Calculated properties

Crystal, Symmetry, Functional, Heat of formation [eV atom⁻¹]
Ti2PbCaO6, "Pmm2, #25", HSE06, -2.9
NiZr2AsP, "P63/mmc, #194", PBEsol, -1.3
Ir2Ti2Ba, "I4/mmm, #139", r²SCAN, -0.6
FeGa3La4O12, "P-1, #2", r²SCAN, -2.9
In2Mg2Sr2Ba, "R-3m, #166", r²SCAN, -0.4
PdLu6Ge2Si8, "Pmm2, #25", r²SCAN, -0.7
SnSr3H2, "Cmcm, #63", r²SCAN, -0.7
rubidium magnesium chloride, "P63/mmc, #194", r²SCAN+U, -2.2